r²SCAN+U run on As2 Ce1 Cr1 O8 [P-3] finished: cell volume = 152.9 Å³, number of atoms in the cell = 12
PET-OMAD-S (machine-learned potential) run on Ga2PSb [Cm] finished: cell volume = 382.0 Å³, number of formula units Z = 4
CAM-B3LYP run on LuInC3N6 [R3c] finished: unit-cell volume (hexagonal axes, Z = 6) = 977.8 Å³
r²SCAN+rVV10 run on In5RhTe3O18 [C2] finished: conventional cell volume (54 atoms) = 648.5 Å³
r²SCAN run on ordered Mg0.5Zn0.5O [Cm] finished: unit-cell volume (16 atoms) = 189.1 Å³
PBE+D3(BJ) run on ordered W0.5Mo0.5S2 [Cm] finished: unit cell volume = 414.5 Å³, number of atoms in the cell = 24
r²SCAN run on B5 Ca2 [C2/c] finished: cell volume (Z = 8) = 735.8 Å³
r²SCAN run on MnSi2 [P4/mmm] finished: unit cell volume (3 atoms) = 38.37 Å³
GGA-PBEsol run on Ga1 Gd3 O1 [Pm-3m] (remark: not the ground state) finished: cell volume V = 103.7 Å³, number of formula units Z = 1, volume per atom = 20.74 Å³
DFT-LDA run on Si3 Sn1 [R-3m] finished: unit cell volume (hexagonal axes) = 544.9 Å³, number of formula units Z = 6
r²SCAN run on AgNiF3 [Cmcm] finished: unit-cell volume = 240.4 Å³, number of atoms in the cell = 20
GGA-PBE run on ordered In0.5Ga1.5O3 [R3] finished: unit-cell volume (hexagonal axes) = 325.1 Å³, number of atoms in the cell = 30, volume per atom = 10.84 Å³
r²SCAN+rVV10 run on Cd3 K1 Rh1 [Imma] finished: cell volume V (Z = 4) = 542.4 Å³, volume per atom = 27.12 Å³
PET-OMat-S (machine-learned potential) run on Zn6SeTe5 [P-4m2] finished: unit cell volume (Z = 1) = 342.2 Å³
r²SCAN run on Co1 Fe1 Mg2 Si2 [Pmc21] finished: volume of the unit cell = 170.9 Å³, number of atoms in the cell = 12
r²SCAN+SOC run on N4 Ta3 V3 [P4mm] finished: conventional cell volume (10 atoms) = 108.8 Å³